DFT results

Crystal	Space group	Case	Functional	Remark	Result
tetragonal GdPuO4	I4_1/amd, #141	-	r²SCAN+U	-	magnetisation 1.52 T
CuGa0.375Al0.625Se2	I-42d, #122	randomly mixed alloy	r²SCAN	-	mean nearest neighbour distances (Al–Se) 2.41 Å; mean nearest neighbour distances (Ga–Se) 2.43 Å
orthorhombic LaAsS	Pnma, #62	mobile electrons	r²SCAN + spin-orbit coupling	The undoped crystal's own electrons and holes change the coefficient by 10 μV/K or more up to 10¹⁸ per cm³ at 300 K, up to 10¹⁹ at 600 K and up to 10²⁰ at 900 K, and the second set's often at heavier doping and lower temperature too. Those values hang on the gap, and on giving electrons and holes the same relaxation time. r2SCAN usually makes a gap too narrow. HSE06 gives these bands a gap of 0.10 eV	highest power factor over relaxation time (300 K) 13 ×10¹⁰ W/(m K² s); highest power factor over relaxation time (600 K) 21 ×10¹⁰ W/(m K² s); highest power factor over relaxation time (900 K) 34 ×10¹⁰ W/(m K² s)
rhombohedral Na2Nb4O11	R-3c, #167	-	r²SCAN	-	electron effective mass 2.00 m_e
monoclinic La4RhIrTe2	P2/m, #10	-	r²SCAN+rVV10	-	shear modulus 28.9 GPa; Young's modulus 75.9 GPa; Poisson ratio 0.31; density 7.69 g/cm³; hydrostatic bulk modulus 67.8 GPa; universal anisotropy index 0.48
monoclinic Cd(O2)Cl2	C2/m, #12	-	r²SCAN+rVV10	-	electrons per atom (filled shells, Cd 4d) 10; band centre from the valence band top (filled shells, Cd 4d) -7.24 eV; electrons per atom (filled shells, Cl 3p) 5.6; band centre from the valence band top (filled shells, Cl 3p) -2.21 eV; electrons per atom (filled shells, O 2p) 3.7; band centre from the valence band top (filled shells, O 2p) -4.55 eV
cubic LiPa3O8	Pm-3m, #221	-	r²SCAN	-	volume 12.6 Å³/atom
hexagonal Hf4BiAs2P	P-6m2, #187	-	r²SCAN	metallic, and in good metals electrons carry most of the heat	bulk over shear modulus 1.85; longitudinal sound speed 4.44 km/s; transverse sound speed 2.49 km/s; mean sound speed 2.77 km/s; Debye temperature 301 K; minimum lattice thermal conductivity 0.70 W/(m K)